DFT results

monoclinic HfO$_2$, N-Ta pair (N$_\text{O}$–Ta$_\text{Hf}$) by r2SCAN meta-GGA (remark: N_O–Ta_Hf(+6) has rearranged away from the named sites; N_O–Ta_Hf(+6) may not be converged; N_O(+5) may not be converged) => E$_{bind}$ (N$_\text{O}^{5+}$ + Ta$_\text{Hf}^{+}$ → (N$_\text{O}$-Ta$_\text{Hf}$)$^{6+}$, energy released on pairing) -1.23 eV
sinoite (Si$_2$N$_2$O), B-F pair (B$_\text{Si}$–F$_\text{O}$) by HSE06 hybrid DFT => E$_{bind}$ (Fermi energy at the valence band edge, energy released on pairing) 1.44 eV, E$_{bind}$ (Fermi energy at mid-gap, energy released on pairing) 2.80 eV
zincblende GaAs, B-C pair (B$_\text{Ga}$–C$_\text{As}$) by HSE06 hybrid DFT => E$_{bind}$ (B$_\text{Ga}^{0}$ + C$_\text{As}^{-}$ → (B$_\text{Ga}$-C$_\text{As}$)$^{-}$, energy released on pairing) -0.35 eV
wurtzite AlN (space group P63mc), Si on Al's site next to Y on Al's site by HSE06 hybrid DFT => E$_{bind}$ (Fermi energy at the valence band edge, energy released on pairing) 0.01 eV, E$_{bind}$ (Fermi energy at mid-gap, energy released on pairing) 0.13 eV, E$_{bind}$ (Fermi energy at the conduction band edge, energy released on pairing) 0.59 eV, E$_{bind}$ (neutral defects, energy released on pairing) 0.49 eV